DFT results

We ran HSE06 on Fe2PbCsBr8 [Cm, monoclinic] and found that its theoretical band gap is 1.90 eV.
We ran r2SCAN on Mo3Ge on Ge(111) and found that its interface energy is 1.39 J/m².
We ran LDA on Ru2PbO6 [P-31m, trigonal] and found that its volume is 12.6 Å³/atom.
When Au3IrSc4 [P4/mmm, tetragonal] is calculated with r2SCAN, the colour CIELAB (L*) is 66, the colour CIELAB (a*) is 14, the colour CIELAB (b*) is 11 and the colour CIELAB (C*) is 18.